formula	space group	case	theory	result
Cu3Au-type Cu3Pt	-	Pb replacing Pt (Pb_Pt), 1/8 substitution	PBEsol	energy of substitution 1.17 eV
Si (silicon)	-	B-F pair (B_Si–F_i)	HSE06	complex binding energy for (B_Si–F_i)⁰ formed from B_Si¹⁻ + F_i¹⁺ (> 0 is attractive) 0.64 eV
Fe2P2U	I4/mmm, #139	-	r2SCAN	resistivity × MFP, worst axis 15.0 ×10⁻¹⁶ Ω m²; transport spin polarisation 22 %
Fe5Ga7Y	Imm2, #44	-	r2SCAN + spin-orbit coupling	spin magnetization 0.72 T